Calculated properties

According to rev-vdW-DF2, Cl3 I4 Ta3 (Pa-3) has an energy above the convex hull of competing phases of 8 meV/atom. At the r2SCAN level, Hf1 Lu2 O4 S1 (Cmc2_1) shows an energy above the convex hull of competing phases of 34 meV/atom. At the r2SCAN level, V3BN (Cmcm) shows an energy above the convex hull of competing phases of 26 meV/atom and a density of states at the Fermi level of 0.48 per eV per atom. At the r2SCAN+rVV10 level, Cd1 Li5 Sb1 Sn1 (R3m) shows an energy above the convex hull of competing phases of 27 meV/atom. According to r2SCAN, Sr1 Zn1 (P6_3/mmc) has an energy above the convex hull of competing phases of 22 meV/atom and a density of states at the Fermi level of 0.50 per eV per atom. At the r2SCAN+U level, Ac2 Co1 Ni1 O6 (P4/mmm) shows an energy above the convex hull of competing phases of 6 meV/atom and a density of states at the Fermi level of 0.09 per eV per atom. At the r2SCAN level, Au1 Cu2 F8 Li1 (P-1) shows an energy above the convex hull of competing phases of 20 meV/atom. According to r2SCAN+rVV10, Ba2 Bi1 Br1 Cl6 (Immm) has an energy above the convex hull of competing phases of 109 meV/atom. At the r2SCAN level, Ag1 As1 Yb1 (P-62m) shows an energy above the convex hull of competing phases of 30 meV/atom. At the PBE level, Te (Pm-3m) shows an energy above the convex hull of competing phases of 44 meV/atom and a density of states at the Fermi level of 0.60 per eV per atom. At the PBE level, Ge2 Ho1 Pt2 (P4/nmm) shows an energy above the convex hull of competing phases of 25 meV/atom. According to r2SCAN+D4, Br3 Cl3 Cu1 Nb1 (R3) has an energy above the convex hull of competing phases of 19 meV/atom. According to r2SCAN, NiSiP4 (P2/m) has an energy above the convex hull of competing phases of 48 meV/atom and a density of states at the Fermi level of 0.24 per eV per atom. At the r2SCAN+rVV10 level, As1 Cu1 Hg2 Se4 (Cm) shows an energy above the convex hull of competing phases of 32 meV/atom. At the r2SCAN level, Ca1 Mn2 N2 (Immm) shows an energy above the convex hull of competing phases of -11 meV/atom. According to r2SCAN, In2 O6 Rb1 Sb1 (P1) has an energy above the convex hull of competing phases of 32 meV/atom. According to r2SCAN+rVV10, F2 O4 S1 Sn2 (P2) has an energy above the convex hull of competing phases of 158 meV/atom. According to r2SCAN, Be1 Pt2 Si3 (P-4m2) has an energy above the convex hull of competing phases of 24 meV/atom and a density of states at the Fermi level of 0.29 per eV per atom. According to r2SCAN+rVV10, Bi1 Cr3 Se6 (C2/m) has an energy above the convex hull of competing phases of 39 meV/atom. According to r2SCAN+rVV10, Cs1 O3 Pa1 (Fd-3m) has an energy above the convex hull of competing phases of 19 meV/atom. According to r2SCAN+rVV10, Nb2 Se6 Sr1 W1 (P-62m) has an energy above the convex hull of competing phases of 13 meV/atom. According to r2SCAN, B6 Mo2 Sc1 (R-3m) has an energy above the convex hull of competing phases of 28 meV/atom and a density of states at the Fermi level of 0.20 per eV per atom. At the r2SCAN level, UNiGa2 (Cmcm) shows an energy above the convex hull of competing phases of 25 meV/atom. At the r2SCAN level, Co1 Fe2 Rh1 (Fm-3m) shows an energy above the convex hull of competing phases of 33 meV/atom and a density of states at the Fermi level of 0.63 per eV per atom.